Simulation summary

* trigonal iron cobalt germanide Fe2Co3Ge (space group P-3m1, no. 164): DFT (PBEsol) unit cell volume 134.0 Å³, number of formula units Z 2, volume per atom 11.17 Å³
* cubic La2MgPb intermetallic (space group Fm-3m, no. 225): PET-MAD-S 1.6 (machine-learned potential) cell volume V 509.2 Å³, number of formula units Z 4
* tetragonal yttrium aluminum antimonide Y4AlSb5 (space group I4/m, no. 87): DFT (PBEsol) cell volume V 556.4 Å³, number of formula units Z 2
* MgMnTe2 (space group R3m): PET-OMat-S (machine-learned potential) (remark: not the ground state) unit cell volume (hexagonal axes) 399.9 Å³, number of formula units Z 3
* Zn16S15F (space group I-43m): r2SCAN meta-GGA cell volume (64 atoms) 1240 Å³
* monoclinic Mg3In4Bi intermetallic (space group C2/m, no. 12): r2SCAN meta-GGA volume of the conventional unit cell 394.1 Å³, number of formula units Z 2, volume per atom 24.63 Å³
* cubic TiOs2Sn intermetallic (space group Fm-3m, no. 225): SevenNet-l3i5 (machine-learned potential) unit cell volume (16 atoms) 256.7 Å³, volume per atom 16.05 Å³
* monoclinic scandium gallium aluminum nitride ScGa3Al3N7 (space group Cm, no. 8): DFT (PBEsol) conventional cell volume (Z = 2) 318.0 Å³
* hexagonal magnesium hafnium oxide MgHfO3 (space group P63cm, no. 185): r2SCAN meta-GGA volume of the unit cell (Z = 6) 339.3 Å³
* B2 ZrRu (space group Pm-3m): WC unit-cell volume 33.97 Å³, number of formula units Z 1
* orthorhombic strontium copper sulfide SrCuS2 (space group Cmcm, no. 63): PET-OMAD-S (machine-learned potential) volume of the conventional unit cell 354.8 Å³, number of atoms in the cell 16, volume per atom 22.17 Å³
* AgSb3Te4 (space group I4/mmm): r2SCAN+D3(BJ)-ATM volume of the conventional unit cell (16 atoms) 469.1 Å³
* trigonal Rb4InHf3SbO12 (space group P3m1, no. 156): r2SCAN meta-GGA volume of the unit cell 298.2 Å³, number of atoms in the cell 21, volume per atom 14.20 Å³
* tetragonal LaPtAl3 intermetallic (space group I4mm, no. 107): r2SCAN meta-GGA cell volume 204.0 Å³, number of atoms in the cell 10
* C10H34N4Li2O22P4 (space group P-1): rVV10 (remark: doubtful: the cell isn't fully relaxed) cell volume 656.8 Å³, number of formula units Z 1
* orthorhombic Sr3MgPd3 intermetallic (space group Cmcm, no. 63): HSE06 hybrid DFT volume of the unit cell (Z = 4) 746.3 Å³
* monoclinic zirconium titanium molybdenum selenide Zr2TiMoSe8 (space group P2/m, no. 10): rev-vdW-DF2 volume of the conventional unit cell (Z = 1) 271.8 Å³, volume per atom 22.65 Å³
* MgMoO4 (space group I41/amd): r2SCAN meta-GGA cell volume V 300.2 Å³, number of atoms in the cell 24
* KNaNb2O6 (space group R3): r2SCAN+rVV10 unit cell volume (hexagonal axes) 376.2 Å³, number of atoms in the cell 30
* WTe2 (space group R3m): r2SCAN+rVV10 cell volume V (hexagonal axes, Z = 3) 234.2 Å³
* monoclinic ruthenium germanide Ru5Ge (space group P2/m, no. 10): PET-OMat-S (machine-learned potential) volume of the conventional unit cell (6 atoms) 84.37 Å³
* zavaritskite (BiOF): vdW-DF-cx unit cell volume (Z = 2) 86.70 Å³
* WMoN2 (space group Pmm2): DFT (PBE) unit cell volume 41.20 Å³, number of formula units Z 1, volume per atom 10.30 Å³
* Zr3S5Te (space group P31m): DFT-LDA unit cell volume 206.2 Å³, number of formula units Z 1